First-principles data

According to r2SCAN meta-GGA, Na2Ta2O5 (space group P42/mmc) has an energy of formation of -2.5 eV/atom.
At the AM05 level, Sc3PtAu2 (space group P-3m1) shows an energy of formation of -1.0 eV/atom.
According to r2SCAN meta-GGA, CsBiP2Se6 (space group Pc) has an energy of formation of -0.5 eV/atom.
At the DFT (PBEsol) level, TiWCuAl (space group F-43m) shows an energy of formation of 0.1 eV/atom.
At the r²SCAN+rVV10 level, VSbO4 (space group C2/c) shows an energy of formation of -2.1 eV/atom.
At the DFT (PBE) level, Ba2NiSi3 (space group P-62m) shows an energy of formation of -0.4 eV/atom.
At the r2SCAN meta-GGA level, ScTiIr5P2 (space group P4/mmm) shows an energy of formation of -1.0 eV/atom.
At the r2SCAN meta-GGA level, LaAgBi2 (space group P4/nmm) shows an energy of formation of -0.7 eV/atom.
According to r²SCAN+rVV10, LiV2F7 (space group C2221) has an energy of formation of -3.3 eV/atom.
At the r2SCAN meta-GGA level, CoPd (space group P4/mmm) shows an energy of formation of 0.1 eV/atom.
According to r2SCAN meta-GGA, Pd2SnSb (space group P-6m2) has an energy of formation of -0.5 eV/atom.
At the r²SCAN+U level, chromium(III) fluoride (CrF3) (space group P6322) shows an energy of formation of -3.0 eV/atom. Experiment gives CrF3 (R-3c) a formation enthalpy of -1110 kJ/mol, or -2.876 eV/atom (298 K).